First-principles data

With DFT-r2SCAN, we obtain for RuNiTa [No. 8] a convex hull distance ΔE_hull of 73 meV/atom, an E_coh of 6.61 eV/atom, a density of states at the Fermi level of 0.62 per eV per atom, an unrenormalized Sommerfeld coefficient γ_0 of 4.41 mJ/(mol K²), a density ρ of 13.5 g/cc and a formation enthalpy with spin-orbit coupling of -0.310 eV/atom.

Calculations on WSc2O6 [No. 136] with DFT-r2SCAN yield an isochoric molar heat capacity at 50 K of 18.9 J/(mol K), an isochoric molar heat capacity at 100 K of 61.2 J/(mol K), an isochoric molar heat capacity at 200 K of 130.5 J/(mol K), an isochoric molar heat capacity at 298 K of 168.3 J/(mol K), an isochoric molar heat capacity at 600 K of 207.0 J/(mol K) and an isochoric molar heat capacity at 1000 K of 217.8 J/(mol K).

Calculations on BaMg3Sn2 [C2/m] with DFT-r2SCAN yield a 50 K vibrational entropy of 34.8 J/(mol K), a 100 K vibrational entropy of 93.0 J/(mol K), a 200 K vibrational entropy of 178.2 J/(mol K), a 298 K vibrational entropy of 234.0 J/(mol K), a 600 K vibrational entropy of 336.0 J/(mol K) and a 1000 K vibrational entropy of 411.6 J/(mol K).

Calculations on Ni4Si [I4/m] with PBEsol+DMFT yield an electronic specific heat coefficient of 14.505 mJ/(mol K²).

With DFT-r2SCAN, we obtain for BiPd2 [No. 139] a convex hull distance ΔE_hull of 31 meV/atom, an E_coh of 3.73 eV/atom, a density of states at the Fermi level of 0.39 per eV per atom, an unrenormalized Sommerfeld coefficient γ_0 of 2.73 mJ/(mol K²), a density ρ of 12.56 g/cc and a formation enthalpy with spin-orbit coupling of -0.170 eV/atom.

With r²SCAN+rVV10, we obtain for Pb2SrAs2 [No. 166] a convex hull distance ΔE_hull of 0.0 meV/atom, an E_coh of 3.54 eV/atom, a density of states at the Fermi level of 0.003 per eV per atom, an unrenormalized Sommerfeld coefficient γ_0 of 0.040 mJ/(mol K²), a density ρ of 7.22 g/cc and a formation enthalpy with spin-orbit coupling of -0.644 eV/atom.

With PBEsol+DMFT, we obtain for Ga3RuLa [No. 107] an electronic specific heat coefficient of 7.680 mJ/(mol K²).

Calculations on MnBr2Cl [No. 52] with r²SCAN+U+rVV10 yield a convex hull distance ΔE_hull of 111 meV/atom, a density of states at the Fermi level of 0.39 per eV per atom, an unrenormalized Sommerfeld coefficient γ_0 of 3.64 mJ/(mol K²) and a density ρ of 4.08 g/cc.